DFT results

Compound; Space group; Case; Theory; Remark; Result
Y6ZrO12; R-3; -; DFT (r2SCAN); -; elastic stiffness constant C15 3.7 GPa
In2CuLa8; C2/m, No. 12; -; DFT (r2SCAN); -; "Bader partial charge averaged over La sites 0.65 e; Bader partial charge averaged over Cu sites -1.69 e; Bader partial charge averaged over In sites -1.74 e"
zircon-type ZrSiO4; I41/amd, No. 141; He_i migration, neutral; DFT (r2SCAN); -; "migration energy barrier along the [0 0 1] direction 0.05 eV; activation barrier for 3D migration (upper bound) 0.47 eV"
LaIr2Zn2B; P4/mmm; -; DFT (r2SCAN); -; "unscreened free-carrier plasma energy ħω_p 2.78 eV; minimum unscreened plasma energy over polarizations 2.66 eV; ħω of the lowest plasmon 14.26 eV; solar absorptivity of the opaque material 51 %; VLT (10 nm film) 31 %; energy width ΔE of the hyperbolic window 0.00 eV"
Co3PdGeSi3; R3, No. 146; at p = 5 GPa; rSCAN; -; density of states N(E) averaged over approximately EF ± 0.2 eV 0.415 states/eV per atom
C14H23NOSi; P-1, No. 2; -; r²SCAN+rVV10; -; "H–C nearest-neighbor distance 1.09 Å; N–C nearest-neighbor distance 1.16 Å; C–O nearest-neighbor distance 1.41 Å; Si–O nearest-neighbor distance 1.67 Å"
TaRhSr2O6; I4/m, No. 87; interstitial oxygen; r²SCAN with HSE06 band edges; further charges may be stable; "unpaired-electron count n_unp at a net charge of 0 0.00; unpaired-electron count n_unp at a net charge of -1 1; unpaired-electron count n_unp at a net charge of -2 0.00"
Ca2Sr6N4Se; R3m, No. 160; -0.8% biaxial strain parallel to (0001); hybrid DFT (HSE06); -; min. optical phonon freq. at Γ (imag. as negative) 61.17 cm⁻¹
CoThBN; P4/nmm, No. 129; -; DFT (r2SCAN); -; "unscreened free-carrier plasma energy ħω_p 4.71 eV; minimum unscreened plasma energy over polarizations 4.20 eV; ħω of the lowest plasmon 17.76 eV; solar absorptivity of the opaque material 51 %; VLT (10 nm film) 36 %; energy width ΔE of the hyperbolic window 0.00 eV"
rubidium aluminum sulfate; P-3m1, No. 164; -; r²SCAN shifted to the HSE06 gap; -; "no(589 nm) 1.53; nc(589 nm) 1.54"
RhK2CsCl6; Pmmn, No. 59; -; r²SCAN+rVV10; -; "E above hull 75 meV atom⁻¹; cohesive energy 3.36 eV/atom; mass density 2.65 g/cc"
Sn8Mg; I4/mmm, No. 139; -; N12; -; density of states N(E) averaged over approximately EF ± 0.2 eV 0.517 states/eV per atom
lutetium oxysulfide; P-3m1, No. 164; -; DFT (r2SCAN); -; "elastic stiffness constant C11 233 GPa; elastic stiffness constant C12 99.1 GPa; elastic stiffness constant C13 84.9 GPa; elastic stiffness constant C33 229 GPa; elastic stiffness constant C44 89.0 GPa; elastic stiffness constant C14 9.7 GPa"
Sr2FeAsO6; Fm-3m; at 600 K; r²SCAN+U; -; "third-order anharmonic force in classically sampled thermal configurations as a percent of the harmonic force 21; percentage of the inverse lifetime of heat-carrying phonons due to four-phonon collisions 27; percent of lattice heat conduction due to interband phonon tunneling 22"
zircon-type yttrium phosphate; -; zirconium at the yttrium position; r²SCAN with HSE06 band edges; -; "(+/0) level relative to the valence band maximum 5.18 eV; (+/0) level's depth below the conduction band minimum 2.64 eV; (0/-) level relative to the valence band maximum 7.64 eV"
Ru5Mg3P4; Pm, No. 6; -; DFT (r2SCAN); -; elastic stiffness constant C46 -19.1 GPa
Bi3Ba4SbO12; C2/m, No. 12; conduction electrons; r²SCAN + spin-orbit coupling; The undoped crystal's own electrons and holes change the coefficient by 10 μV/K or more up to 10¹⁸ per cm³ at 900 K, and the second set's often at heavier doping and lower temperature too. Those values hang on the gap, and on giving electrons and holes the same relaxation time. r2SCAN usually makes a gap too narrow. HSE06 gives these bands a gap of 1.33 eV; "thermopower S with 1e+18 carriers/cm³ at 900 K -322 μV K⁻¹; thermopower S with 1e+19 carriers/cm³ at 900 K -433 μV K⁻¹; thermopower S with 1e+20 carriers/cm³ at 900 K -252 μV K⁻¹; thermopower S with 1e+21 carriers/cm³ at 900 K -86 μV K⁻¹"
MgBa2SbO6; Fm-3m, No. 225; -; DFT (r2SCAN); -; "Vzz(Ba) 0.00 ×10²¹ V/m²; Vzz(Mg) 0.00 ×10²¹ V/m²; Vzz(Sb) 0.00 ×10²¹ V/m²; Vzz(O) 5.94 ×10²¹ V/m²; (Vxx − Vyy)/Vzz at the O site 0.00; abs(CQ) for O 3.68 MHz"
Ni10ScSr; Pmmm, No. 47; -; DFT (r2SCAN); -; "minimum Ni–Ni interatomic distance 2.35 Å; Sc–Ni nearest-neighbor distance 2.65 Å; Sr–Ni nearest-neighbor distance 2.88 Å"
Pd4Ba3Sb4; Pmmm, No. 47; -; r²SCAN+rVV10; -; ⟨ε2^inter⟩ (800–2500 nm) 13
Tl2HgSnCl4; C2/m; -; r²SCAN+rVV10 shifted to the HSE06 gap; -; "n∞ 2.35; high-frequency relative permittivity 5.50; n at 589 nm 2.52; static electronic birefringence 0.164; 589 nm birefringence 0.225; photon energy hν at the 1 per micron onset of direct absorption 2.57 eV"
RhPdMnO6; P-31c, No. 163; -; DFT (r2SCAN); -; magnetization M 0.22 μB per atom
Al8ScY3; P3m1, No. 156; -; DFT (r2SCAN); -; "Drude plasma energy ħΩ_p 3.82 eV; vF,rms 4.43 ×10⁵ m/s; ρ0λ product 16.4 ×10⁻¹⁶ Ω m²; lowest plasma frequency ωp 3.71 eV; largest principal value of ωp 4.04 eV; ρ0λ along the best axis 16.0 ×10⁻¹⁶ Ω m²"
WTa8; I4/mmm, No. 139; -; DFT (r2SCAN); -; "ΔSC 0.89 meV; relative width of the superconducting gap distribution 32 %; London penetration length 39 nm; ξ 71 nm; phonon-enhanced Sommerfeld coefficient 41 mJ/(K² mol of formula units); spin-summed Fermi-level DOS 1.07 per eV per atom"